Calculated properties

When the complex formed by a Be dopant on a Ga site and a Si dopant on a Ga site in α-GaN is calculated with HSE06 hybrid DFT, the binding energy Eb (p-type limit, EF = Ev, positive means attraction) is 0.07 eV, the binding energy Eb (EF = Ev + Eg/2, positive means attraction) is 0.48 eV, the binding energy Eb (n-type limit, EF = Ec, positive means attraction) is 0.48 eV and the binding energy Eb (neutral defects, positive means attraction) is 3.27 eV.
We ran HSE06 hybrid DFT on the complex formed by a B vacancy and H at an interstitial site in h-BN (remark: v_B can rearrange into a lower defect) and found that its binding energy Eb (p-type limit, EF = Ev, positive means attraction) is 1.90 eV, its binding energy Eb (EF = Ev + Eg/2, positive means attraction) is 4.58 eV and its binding energy Eb (neutral defects, positive means attraction) is 5.52 eV.
We ran HSE06 hybrid DFT on the complex formed by a Hf vacancy and H at an interstitial site in m-HfO2 (remark: v_Hf(-4) may not be converged) and found that its binding energy Eb ((V_Hf–H_i)^3- formed from V_Hf^4- + H_i^1+, positive means attraction) is 2.64 eV.
We ran HSE06 hybrid DFT on the complex formed by a F dopant on an O site and an O vacancy in sinoite (Si2N2O) and found that its binding energy Eb (p-type limit, EF = Ev, positive means attraction) is -0.90 eV, its binding energy Eb (EF = Ev + Eg/2, positive means attraction) is 0.02 eV and its binding energy Eb (n-type limit, EF = Ec, positive means attraction) is -0.49 eV.
When the complex formed by a S dopant on an O site and an O interstitial in low quartz (SiO2) is calculated with HSE06 hybrid DFT, the binding energy Eb ((S_O–O_i)^1+ formed from S_O^1+ + O_i^0, positive means attraction) is 3.55 eV, the binding energy Eb ((S_O–O_i)^0 formed from S_O^0 + O_i^0, positive means attraction) is 2.73 eV and the binding energy Eb ((S_O–O_i)^2- formed from S_O^0 + O_i^2-, positive means attraction) is 0.95 eV.
We ran HSE06 hybrid DFT on a vacancy of Ge next to a vacancy of Ge in zinc-blende SiGe (space group F-43m) (an ordered alloy) (remark: v_Ge–v_Ge(0) can rearrange into a lower defect; v_Ge(0) can rearrange into a lower defect) and found that its binding energy Eb ((V_Ge–V_Ge)^0 formed from V_Ge^0 + V_Ge^0, positive means attraction) is 1.60 eV.
We ran HSE06 hybrid DFT on Sb on Si's site next to interstitial Si in diamond cubic Si (space group Fd-3m) and found that its binding energy Eb (p-type limit, EF = Ev, positive means attraction) is -0.71 eV and its binding energy Eb (neutral defects, positive means attraction) is 0.31 eV.
We ran HSE06 hybrid DFT on Mg on Ga's site next to a vacancy of As in zinc-blende GaAs (space group F-43m) (remark: v_As can rearrange into a lower defect) and found that its binding energy Eb (p-type limit, EF = Ev, positive means attraction) is 1.11 eV, its binding energy Eb (EF = Ev + Eg/2, positive means attraction) is 0.91 eV, its binding energy Eb (n-type limit, EF = Ec, positive means attraction) is 0.36 eV and its binding energy Eb (neutral defects, positive means attraction) is 1.86 eV.
When the complex formed by a C dopant on an Al site and a Si dopant on an Al site in alpha-Al2O3 is calculated with HSE06 hybrid DFT, the binding energy Eb (p-type limit, EF = Ev, positive means attraction) is -0.38 eV, the binding energy Eb (EF = Ev + Eg/2, positive means attraction) is 0.40 eV and the binding energy Eb (neutral defects, positive means attraction) is 3.69 eV.
We ran PBE0 on the complex formed by a Mg dopant on a Zn site and a Si dopant on a Zn site in B4 ZnO and found that its binding energy Eb ((Mg_Zn–Si_Zn)^2+ formed from Mg_Zn^0 + Si_Zn^2+, positive means attraction) is -0.01 eV.
When the complex formed by a Ca vacancy and H at an interstitial site in fluorite CaF2 is calculated with HSE06 hybrid DFT (remark: v_Ca–H_i(-3) may not be converged), the binding energy Eb (n-type limit, EF = Ec, positive means attraction) is -0.77 eV.
When the complex formed by a S dopant on a N site and a Si dopant on an Al site in 2H-AlN is calculated with r2SCAN meta-GGA, the binding energy Eb ((S_N–Si_Al)^2+ formed from S_N^1+ + Si_Al^1+, positive means attraction) is -0.66 eV and the binding energy Eb ((S_N–Si_Al)^1+ formed from S_N^0 + Si_Al^1+, positive means attraction) is 0.46 eV.
We ran HSE06 hybrid DFT on the complex formed by an Al dopant on a Zn site and a Cl dopant on a Se site in zinc blende ZnSe (remark: the host may rearrange around Al_Zn–Cl_Se(0)) and found that its binding energy Eb (n-type limit, EF = Ec, positive means attraction) is 0.19 eV and its binding energy Eb (neutral defects, positive means attraction) is 0.19 eV.
When the complex formed by an In dopant on a Sn site and an O vacancy in rutile SnO2 (space group P4_2/mnm) is calculated with PBE0, the binding energy Eb ((In_Sn–V_O)^1+ formed from In_Sn^1- + V_O^2+, positive means attraction) is 1.23 eV.
We ran r2SCAN meta-GGA on the complex formed by a Si dopant on a La site and a Zr dopant on a La site in A-type La2O3 and found that its binding energy Eb ((Si_La–Zr_La)^2+ formed from Si_La^1+ + Zr_La^1+, positive means attraction) is 0.23 eV.
When the complex formed by a substitutional C impurity and a substitutional Ga impurity in diamond-cubic Ge (space group Fd-3m) is calculated with HSE06 hybrid DFT, the binding energy Eb ((C_Ge–Ga_Ge)^1- formed from C_Ge^0 + Ga_Ge^1-, positive means attraction) is 0.33 eV.
When the complex formed by a Ca dopant on a Ga site and a Li dopant on a Ga site in beta-Ga2O3 is calculated with HSE06 hybrid DFT, the binding energy Eb (EF = Ev + Eg/2, positive means attraction) is -0.27 eV, the binding energy Eb (n-type limit, EF = Ec, positive means attraction) is -0.88 eV and the binding energy Eb (neutral defects, positive means attraction) is 1.84 eV.
We ran HSE06 hybrid DFT on the complex formed by an Al dopant on a Si site and an As dopant on a Si site in 4H-SiC and found that its binding energy Eb (p-type limit, EF = Ev, positive means attraction) is 0.28 eV, its binding energy Eb (EF = Ev + Eg/2, positive means attraction) is 0.45 eV, its binding energy Eb (n-type limit, EF = Ec, positive means attraction) is 0.45 eV and its binding energy Eb (neutral defects, positive means attraction) is 3.42 eV.
We ran HSE06 hybrid DFT on the complex formed by an Al dopant on a Ti site and a F dopant on an O site in rutile (TiO2) (remark: sensitive to the host's soft mode) and found that its binding energy Eb (Fermi level at the host's own trapped hole's level, positive means attraction) is 0.00 eV, its binding energy Eb (EF = Ev + Eg/2, positive means attraction) is 0.13 eV, its binding energy Eb (Fermi level at the host's own trapped electron's level, positive means attraction) is 0.09 eV and its binding energy Eb (neutral defects, positive means attraction) is 2.92 eV.
When the complex formed by a N dopant on an O site and an O vacancy in hafnium zirconium oxide HfZrO4 (space group Pc) (long-range-ordered alloy) is calculated with HSE06 hybrid DFT (remark: a level of N_O–v_O may be missing), the binding energy Eb ((N_O–V_O)^3+ formed from N_O^1+ + V_O^2+, positive means attraction) is 0.69 eV, the binding energy Eb ((N_O–V_O)^1+ formed from N_O^1- + V_O^2+, positive means attraction) is 0.67 eV, the binding energy Eb ((N_O–V_O)^0 formed from N_O^1- + V_O^1+, positive means attraction) is 0.39 eV, the binding energy Eb ((N_O–V_O)^1- formed from N_O^1- + V_O^0, positive means attraction) is 0.16 eV, the binding energy Eb ((N_O–V_O)^2- formed from N_O^1- + V_O^1-, positive means attraction) is -0.05 eV and the binding energy Eb ((N_O–V_O)^3- formed from N_O^1- + V_O^2-, positive means attraction) is -0.10 eV.